DFT results

Crystal	Space group	Theory	Result
MnTa2	Cmcm	r2SCAN	Ta 5d projected DOS at the Fermi level (states/eV per Ta atom) 0.36; Mn 3d projected DOS at the Fermi level (states/eV per Mn atom) 0.27
Cs2CdZn3F12	R-3m	r2SCAN	Cd 4d projected DOS at the Fermi level (states/eV per Cd atom) 0.097; Zn 3d projected DOS at the Fermi level (states/eV per Zn atom) 0.41; F 2p projected DOS at the Fermi level (states/eV per F atom) 0.24
HfZrCTe	P-3m1	r2SCAN	Hf 5d projected DOS at the Fermi level (states/eV per Hf atom) 0.29; Zr 4d projected DOS at the Fermi level (states/eV per Zr atom) 0.37; C 2p projected DOS at the Fermi level (states/eV per C atom) 0.039; Te 5s projected DOS at the Fermi level (states/eV per Te atom) 0.006; Te 5p projected DOS at the Fermi level (states/eV per Te atom) 0.045
ZrAt2Br	Cmcm	r2SCAN+rVV10	Zr 4d projected DOS at the Fermi level (states/eV per Zr atom) 0.77; At 6p projected DOS at the Fermi level (states/eV per At atom) 0.073; Br 4p projected DOS at the Fermi level (states/eV per Br atom) 0.043
CrV2Te4	C2/m	r2SCAN	Cr 3d projected DOS at the Fermi level (states/eV per Cr atom) 0.48; V 3d projected DOS at the Fermi level (states/eV per V atom) 0.74; Te 5s projected DOS at the Fermi level (states/eV per Te atom) 0.022; Te 5p projected DOS at the Fermi level (states/eV per Te atom) 0.14
Bi3ZnBa2	Pmm2	r2SCAN+rVV10	Ba 5d projected DOS at the Fermi level (states/eV per Ba atom) 0.47; Zn 3d projected DOS at the Fermi level (states/eV per Zn atom) 0.007; Bi 6s projected DOS at the Fermi level (states/eV per Bi atom) 0.051; Bi 6p projected DOS at the Fermi level (states/eV per Bi atom) 0.56
FeLaSb2	Pmma	r2SCAN	La 5d projected DOS at the Fermi level (states/eV per La atom) 0.34; La 4f projected DOS at the Fermi level (states/eV per La atom) 0.074; Fe 3d projected DOS at the Fermi level (states/eV per Fe atom) 0.70; Sb 5s projected DOS at the Fermi level (states/eV per Sb atom) 0.018; Sb 5p projected DOS at the Fermi level (states/eV per Sb atom) 0.17
AlPd2Mg2	Immm	r2SCAN	Pd 4d projected DOS at the Fermi level (states/eV per Pd atom) 0.14; Al 3p projected DOS at the Fermi level (states/eV per Al atom) 0.63
Sc2IrSi3	Cm	r2SCAN	Sc 3d projected DOS at the Fermi level (states/eV per Sc atom) 0.81; Ir 5d projected DOS at the Fermi level (states/eV per Ir atom) 0.37; Si 3p projected DOS at the Fermi level (states/eV per Si atom) 0.26
AlCu3Ba4	Pmm2	r2SCAN	Ba 5d projected DOS at the Fermi level (states/eV per Ba atom) 1.11; Cu 3d projected DOS at the Fermi level (states/eV per Cu atom) 0.11; Al 3p projected DOS at the Fermi level (states/eV per Al atom) 1.01
Pd2Rh	Immm	r2SCAN	Rh 4d projected DOS at the Fermi level (states/eV per Rh atom) 0.95; Pd 4d projected DOS at the Fermi level (states/eV per Pd atom) 0.47
Y6BS5	C2/m	r2SCAN	Y 4d projected DOS at the Fermi level (states/eV per Y atom) 0.54; B 2p projected DOS at the Fermi level (states/eV per B atom) 0.14; S 3p projected DOS at the Fermi level (states/eV per S atom) 0.060
CuZrMgSc	P4mm	r2SCAN	Sc 3d projected DOS at the Fermi level (states/eV per Sc atom) 1.05; Zr 4d projected DOS at the Fermi level (states/eV per Zr atom) 1.68; Cu 3d projected DOS at the Fermi level (states/eV per Cu atom) 0.086
PdCa2Sr	Pnma	r2SCAN	Sr 4d projected DOS at the Fermi level (states/eV per Sr atom) 0.61; Ca 3d projected DOS at the Fermi level (states/eV per Ca atom) 0.37; Pd 4d projected DOS at the Fermi level (states/eV per Pd atom) 0.067
LaCoNiAs2	P4/nmm	r2SCAN	La 5d projected DOS at the Fermi level (states/eV per La atom) 0.50; La 4f projected DOS at the Fermi level (states/eV per La atom) 0.096; Co 3d projected DOS at the Fermi level (states/eV per Co atom) 0.96; Ni 3d projected DOS at the Fermi level (states/eV per Ni atom) 0.51; As 4s projected DOS at the Fermi level (states/eV per As atom) 0.035; As 4p projected DOS at the Fermi level (states/eV per As atom) 0.28
AuEr2	Pnma	r2SCAN	Er 5d projected DOS at the Fermi level (states/eV per Er atom) 0.90; Au 5d projected DOS at the Fermi level (states/eV per Au atom) 0.075
Pt4RhCa2Ge3	P-4m2	r2SCAN	Ca 3d projected DOS at the Fermi level (states/eV per Ca atom) 0.25; Rh 4d projected DOS at the Fermi level (states/eV per Rh atom) 1.44; Pt 5d projected DOS at the Fermi level (states/eV per Pt atom) 0.37; Ge 4s projected DOS at the Fermi level (states/eV per Ge atom) 0.054; Ge 4p projected DOS at the Fermi level (states/eV per Ge atom) 0.42
Fe3BaAs3	P2_1/m	r2SCAN	Ba 5d projected DOS at the Fermi level (states/eV per Ba atom) 0.17; Fe 3d projected DOS at the Fermi level (states/eV per Fe atom) 0.25; As 4s projected DOS at the Fermi level (states/eV per As atom) 0.007; As 4p projected DOS at the Fermi level (states/eV per As atom) 0.24
Ti3Y2Si4	P2_1/c	r2SCAN	Y 4d projected DOS at the Fermi level (states/eV per Y atom) 0.65; Ti 3d projected DOS at the Fermi level (states/eV per Ti atom) 1.25; Si 3p projected DOS at the Fermi level (states/eV per Si atom) 0.11
Ba2PdPt4As3	P-4m2	r2SCAN	Ba 5d projected DOS at the Fermi level (states/eV per Ba atom) 0.30; Pd 4d projected DOS at the Fermi level (states/eV per Pd atom) 0.59; Pt 5d projected DOS at the Fermi level (states/eV per Pt atom) 0.45; As 4s projected DOS at the Fermi level (states/eV per As atom) 0.045; As 4p projected DOS at the Fermi level (states/eV per As atom) 0.44
RhNi6Cr	P-6m2	r2SCAN	Cr 3d projected DOS at the Fermi level (states/eV per Cr atom) 1.43; Ni 3d projected DOS at the Fermi level (states/eV per Ni atom) 0.92; Rh 4d projected DOS at the Fermi level (states/eV per Rh atom) 0.94
Al2Au8Y	C2/m	r2SCAN	Y 4d projected DOS at the Fermi level (states/eV per Y atom) 0.52; Au 5d projected DOS at the Fermi level (states/eV per Au atom) 0.068; Al 3p projected DOS at the Fermi level (states/eV per Al atom) 0.35
Sn2NbTi3	P-3m1	r2SCAN	Ti 3d projected DOS at the Fermi level (states/eV per Ti atom) 0.83; Nb 4d projected DOS at the Fermi level (states/eV per Nb atom) 0.36; Sn 5s projected DOS at the Fermi level (states/eV per Sn atom) 0.019; Sn 5p projected DOS at the Fermi level (states/eV per Sn atom) 0.087
ZnAu3Ba2Ge4	P-4m2	r2SCAN	Ba 5d projected DOS at the Fermi level (states/eV per Ba atom) 0.36; Au 5d projected DOS at the Fermi level (states/eV per Au atom) 0.13; Zn 3d projected DOS at the Fermi level (states/eV per Zn atom) 0.012; Ge 4s projected DOS at the Fermi level (states/eV per Ge atom) 0.047; Ge 4p projected DOS at the Fermi level (states/eV per Ge atom) 0.51